When Mg1 N1 Y2 (space group P63/mmc) is calculated with DFT (r2SCAN), the ħω_p (intraband, unscreened) is 2.64 eV, the smallest principal Drude plasma energy ħω_p is 0.61 eV, the ħω of the lowest plasmon is 12.09 eV, the −Re(ε)/Im(ε) at a wavelength of 633 nm is 0.39, the absorptance averaged over the solar spectrum in the opaque limit is 41 % and the visible light transmittance of a 10 nm film is 42 %.

When Ba3Pt4In2 (space group C2/m) is calculated with DFT (r2SCAN), the ħω_p (intraband, unscreened) is 3.11 eV, the smallest principal Drude plasma energy ħω_p is 2.30 eV, the ħω of the lowest plasmon is 9.71 eV, the absorptance averaged over the solar spectrum in the opaque limit is 48 %, the visible light transmittance of a 10 nm film is 34 % and the width of the hyperbolic region is 0.00 eV.

We ran DFT (r2SCAN) on Ga3 Ir1 Y3 (space group C2/m) and found that its ħω_p (intraband, unscreened) is 2.34 eV, its smallest principal Drude plasma energy ħω_p is 1.71 eV, its ħω of the lowest plasmon is 13.99 eV, its absorptance averaged over the solar spectrum in the opaque limit is 49 %, its visible light transmittance of a 10 nm film is 31 % and its width of the hyperbolic region is 0.00 eV.

When La6CoRhIr2 (space group R3) is calculated with DFT (r2SCAN), the ħω_p (intraband, unscreened) is 2.41 eV, the smallest principal Drude plasma energy ħω_p is 2.28 eV, the ħω of the lowest plasmon is 9.81 eV, the absorptance averaged over the solar spectrum in the opaque limit is 46 %, the visible light transmittance of a 10 nm film is 25 % and the width of the hyperbolic region is 0.00 eV.

When Ag2 Mg3 Pt1 (space group P4/mmm) is calculated with DFT (r2SCAN), the ħω_p (intraband, unscreened) is 7.54 eV, the smallest principal Drude plasma energy ħω_p is 6.81 eV, the ħω of the lowest plasmon is 7.70 eV, the −Re(ε)/Im(ε) at a wavelength of 633 nm is 1.5, the absorptance averaged over the solar spectrum in the opaque limit is 18 % and the visible light transmittance of a 10 nm film is 31 %.

We ran DFT (r2SCAN) on Ru1 Sc2 Zr1 (space group Imm2) and found that its ħω_p (intraband, unscreened) is 3.51 eV, its smallest principal Drude plasma energy ħω_p is 3.25 eV, its ħω of the lowest plasmon is 8.99 eV, its absorptance averaged over the solar spectrum in the opaque limit is 45 %, its visible light transmittance of a 10 nm film is 23 % and its width of the hyperbolic region is 0.00 eV.

We ran DFT (r2SCAN) on ScRhAu2 (space group I4/mmm) and found that its ħω_p (intraband, unscreened) is 3.56 eV, its smallest principal Drude plasma energy ħω_p is 2.95 eV, its ħω of the lowest plasmon is 6.55 eV, its absorptance averaged over the solar spectrum in the opaque limit is 45 %, its visible light transmittance of a 10 nm film is 19 % and its width of the hyperbolic region is 0.00 eV.

When Sc3AsP2 (space group P-3m1) is calculated with DFT (r2SCAN), the ħω_p (intraband, unscreened) is 2.70 eV, the ħω of the lowest plasmon is 0.64 eV, the width of the transparent window on the high-energy side of the plasmon is 0.00 eV, the absorptance averaged over the solar spectrum in the opaque limit is 58 %, the visible light transmittance of a 10 nm film is 31 % and the width of the hyperbolic region is 0.00 eV.

We ran DFT (r2SCAN) on Cr1 Fe1 Ir1 (space group P-6m2) and found that its ħω_p (intraband, unscreened) is 2.82 eV, its smallest principal Drude plasma energy ħω_p is 2.37 eV, its absorptance averaged over the solar spectrum in the opaque limit is 39 %, its visible light transmittance of a 10 nm film is 11 %, its width of the hyperbolic region is 0.00 eV and its interband ε2 averaged over 800–2500 nm is 36.

We ran DFT (r2SCAN) on MgPd4P2 (space group Cmmm) and found that its ħω_p (intraband, unscreened) is 3.92 eV, its smallest principal Drude plasma energy ħω_p is 3.38 eV, its ħω of the lowest plasmon is 15.90 eV, its −Re(ε)/Im(ε) at a wavelength of 633 nm is 0.37, its absorptance averaged over the solar spectrum in the opaque limit is 41 % and its visible light transmittance of a 10 nm film is 33 %.

We ran DFT (r2SCAN) on As3 Bi1 Pd4 (space group Imm2) and found that its ħω_p (intraband, unscreened) is 3.88 eV, its smallest principal Drude plasma energy ħω_p is 3.17 eV, its ħω of the lowest plasmon is 17.12 eV, its −Re(ε)/Im(ε) at a wavelength of 633 nm is 0.26, its absorptance averaged over the solar spectrum in the opaque limit is 35 % and its visible light transmittance of a 10 nm film is 20 %.

When N1 Se5 Ti4 (space group C2/m) is calculated with DFT (r2SCAN), the ħω_p (intraband, unscreened) is 2.31 eV, the smallest principal Drude plasma energy ħω_p is 0.94 eV, the ħω of the lowest plasmon is 20.38 eV, the absorptance averaged over the solar spectrum in the opaque limit is 56 %, the visible light transmittance of a 10 nm film is 39 % and the width of the hyperbolic region is 0.18 eV.